Computed values

When the magnesium mercury selenide MgHgSe2 [P-4m2] is calculated with r2SCAN+rVV10 shifted to the HSE06 gap, the n_⊥c (λ = 589 nm) is 2.80 and the refractive index n_c at 589 nm is 2.83. We ran r2SCAN shifted to the HSE06 gap on CdTiO3 (cadmium metatitanate) [Pna21] and found that its refractive index along the a axis at 589 nm is 2.42, its refractive index for 589 nm light polarised parallel to the b-axis is 2.44 and its refractive index n_c at 589 nm is 2.41. When AlP [P42/mnm] is calculated with r2SCAN shifted to the HSE06 gap, the n_⊥c (λ = 589 nm) is 2.86 and the refractive index n_c at 589 nm is 2.80. Measurements on AlP (F-43m) find a refractive index of 2.85 (at 630 nm). Measurements on AlP (zincblende, F-43m) find a refractive index of 3 (at 500 nm). We ran r2SCAN+U shifted to the HSE06 gap on the rubidium lithium cobalt fluoride Rb2LiCoF6 [Immm] and found that its refractive index along the a axis at 589 nm is 1.57, its refractive index for 589 nm light polarised parallel to the b-axis is 1.56 and its refractive index n_c at 589 nm is 1.54.